Calculated properties

formula  space group  functional  result  experiment
TiGeSi  C2/c  r²SCAN  mean coefficient of linear thermal expansion at 1000 K 12.4 ppm/K; mean coefficient of linear thermal expansion at 1300 K 12.5 ppm/K  -
rock-salt NbC  Fm-3m  r²SCAN  mean coefficient of linear thermal expansion at 1000 K 8.4 ppm/K; mean coefficient of linear thermal expansion at 1300 K 8.5 ppm/K  -
NbP  I4$_{1}$md  r²SCAN  mean coefficient of linear thermal expansion at 1000 K 6.5 ppm/K; mean coefficient of linear thermal expansion at 1300 K 6.6 ppm/K  -
α-AgGaO2  R-3m  r²SCAN  mean coefficient of linear thermal expansion at 1000 K 9.9 ppm/K; mean coefficient of linear thermal expansion at 1300 K 10.0 ppm/K  -
hexagonal CdTe  -  r²SCAN+rVV10  mean coefficient of linear thermal expansion at 100 K 2.2 ppm/K; mean coefficient of linear thermal expansion at 200 K 4.1 ppm/K; mean coefficient of linear thermal expansion at room temperature 4.5 ppm/K; mean coefficient of linear thermal expansion at 400 K 4.7 ppm/K; mean coefficient of linear thermal expansion at 500 K 4.8 ppm/K; mean coefficient of linear thermal expansion at 700 K 4.8 ppm/K  CdTe (F-43m): linear thermal expansion coefficient 5 10⁻⁶/K (300 K)
pyrite-type P$_{2}$Pt  Pa$\bar{3}$  r²SCAN  mean coefficient of linear thermal expansion at 100 K 2.0 ppm/K; mean coefficient of linear thermal expansion at 200 K 4.2 ppm/K; mean coefficient of linear thermal expansion at room temperature 5.2 ppm/K; mean coefficient of linear thermal expansion at 400 K 5.7 ppm/K; mean coefficient of linear thermal expansion at 500 K 5.9 ppm/K; mean coefficient of linear thermal expansion at 700 K 6.1 ppm/K  -
Cr$_{3}$NSn  P$\bar{4}$m2  r²SCAN  mean coefficient of linear thermal expansion at 1000 K 12.7 ppm/K  -
theta-Al2O3  C2/m  r²SCAN  mean coefficient of linear thermal expansion at 200 K 2.9 ppm/K; mean coefficient of linear thermal expansion at room temperature 4.5 ppm/K; mean coefficient of linear thermal expansion at 400 K 5.5 ppm/K; mean coefficient of linear thermal expansion at 500 K 6.1 ppm/K; mean coefficient of linear thermal expansion at 700 K 6.7 ppm/K; mean coefficient of linear thermal expansion at 1000 K 7.1 ppm/K  Al2O3 (phase not stated): linear thermal expansion coefficient 8 10⁻⁶/K (ceramic)
Sr6CaHf(BO3)6  R-3  r²SCAN  mean coefficient of linear thermal expansion at 100 K 9.9 ppm/K; mean coefficient of linear thermal expansion at 200 K 14.3 ppm/K; mean coefficient of linear thermal expansion at room temperature 15.9 ppm/K; mean coefficient of linear thermal expansion at 400 K 16.6 ppm/K; mean coefficient of linear thermal expansion at 500 K 17.0 ppm/K; mean coefficient of linear thermal expansion at 700 K 17.5 ppm/K  -
CSiV$_{3}$  Cmcm  r²SCAN  mean coefficient of linear thermal expansion at 100 K 2.7 ppm/K; mean coefficient of linear thermal expansion at 200 K 5.7 ppm/K; mean coefficient of linear thermal expansion at room temperature 7.1 ppm/K; mean coefficient of linear thermal expansion at 400 K 7.8 ppm/K; mean coefficient of linear thermal expansion at 500 K 8.2 ppm/K; mean coefficient of linear thermal expansion at 700 K 8.6 ppm/K  -
FePZr  Pnma  r²SCAN  mean coefficient of linear thermal expansion at 100 K 4.4 ppm/K; mean coefficient of linear thermal expansion at 200 K 7.5 ppm/K; mean coefficient of linear thermal expansion at room temperature 8.5 ppm/K; mean coefficient of linear thermal expansion at 400 K 8.9 ppm/K; mean coefficient of linear thermal expansion at 500 K 9.1 ppm/K; mean coefficient of linear thermal expansion at 700 K 9.2 ppm/K  -
CuAu-ordered AlAs$_{2}$Ga  P$\bar{4}$m2  r²SCAN  mean coefficient of linear thermal expansion at 100 K 1.8 ppm/K; mean coefficient of linear thermal expansion at 200 K 4.5 ppm/K; mean coefficient of linear thermal expansion at room temperature 5.4 ppm/K; mean coefficient of linear thermal expansion at 400 K 5.8 ppm/K; mean coefficient of linear thermal expansion at 500 K 6.0 ppm/K; mean coefficient of linear thermal expansion at 700 K 6.2 ppm/K  -
Y2(CO3)3  I213  r²SCAN  mean coefficient of linear thermal expansion at 100 K 0.9 ppm/K; mean coefficient of linear thermal expansion at 200 K 3.6 ppm/K; mean coefficient of linear thermal expansion at room temperature 4.6 ppm/K; mean coefficient of linear thermal expansion at 400 K 5.1 ppm/K; mean coefficient of linear thermal expansion at 500 K 5.5 ppm/K; mean coefficient of linear thermal expansion at 700 K 5.9 ppm/K  -
B$_{4}$Cr  Pnnm  r²SCAN  mean coefficient of linear thermal expansion at 100 K 0.6 ppm/K; mean coefficient of linear thermal expansion at 200 K 3.0 ppm/K; mean coefficient of linear thermal expansion at room temperature 5.1 ppm/K; mean coefficient of linear thermal expansion at 400 K 6.4 ppm/K; mean coefficient of linear thermal expansion at 500 K 7.2 ppm/K; mean coefficient of linear thermal expansion at 700 K 8.1 ppm/K  -
NaCl-type LaSb  -  r²SCAN+rVV10  mean coefficient of linear thermal expansion at 1000 K 9.5 ppm/K; mean coefficient of linear thermal expansion at 1300 K 9.4 ppm/K  -
Ti3Al  P63/mmc  r²SCAN  mean coefficient of linear thermal expansion at 1000 K 9.6 ppm/K; mean coefficient of linear thermal expansion at 1300 K 9.8 ppm/K  -